| compound | space group | case | theory | result |
|---|---|---|---|---|
| Ag₃CuSe₂ | R32 | -0.5% (112̄0) biaxial strain | vdW-DF-C09 | density of states within about 0.2 eV of the Fermi level 0.055 states/eV per atom; energy relative to the unstrained cell 0.185 meV/atom; mean in-plane stress, positive in tension -0.317 GPa |
| PdPt₂Sb₂ | R3̄m | uniaxial ε_[11̄00] = +2%, ε⊥ = 0 | HSE06 | density of states within about 0.2 eV of the Fermi level 0.324 states/eV per atom; energy relative to the unstrained cell 4.004 meV/atom; uniaxial stress, positive in tension 3.287 GPa |
| NbAlN₂ | I4₁/amd | - | LDA | density of states within about 0.2 eV of the Fermi level 0.218 states/eV per atom |
| ZrNi₄Ag | F4̄3m | -1.2% (001) biaxial strain | HSE06 | density of states within about 0.2 eV of the Fermi level 0.385 states/eV per atom |
| EuC₂ (europium dicarbide) | C2/c | - | r2SCAN+SOC | density of states within about 0.2 eV of the Fermi level 1.664 states/eV per atom; largest spin moment on one atom 6.333 μB; largest orbital moment on one atom, in size 0.468 μB |
| body-centered cubic vanadium(111) surface | - | slab thickness = 3.4 Å | r2SCAN-L | density of states within about 0.2 eV of the Fermi level 1.094 states/eV per atom |
| SrAlSn | P-6m2 | - | LDA | density of states within about 0.2 eV of the Fermi level 0.376 states/eV per atom; mean Fermi velocity 6.498 10⁵ m/s |
| Hf2NiZnN | P4/nmm | (100) surface, 10.2 Å film | HSE06 | density of states within about 0.2 eV of the Fermi level 0.388 states/eV per atom |
| Ca₄AuGa | P4/mmm | - | SG4 | density of states within about 0.2 eV of the Fermi level 0.707 states/eV per atom |
| Al₃Te₂Se₂ | C2/m | -0.75% (100) biaxial strain | PBEsol | density of states within about 0.2 eV of the Fermi level 0.215 states/eV per atom; energy relative to the unstrained cell 0.946 meV/atom; mean in-plane stress, positive in tension -0.844 GPa |
| Sc₃GaO | Pm3̄m | cell parameters taken from Sc₃FeO | HSE06 | density of states within about 0.2 eV of the Fermi level 0.451 states/eV per atom |
| MgAu₂ZnGa | P3m1 | - | r2SCAN+SOC | density of states within about 0.2 eV of the Fermi level 0.227 states/eV per atom |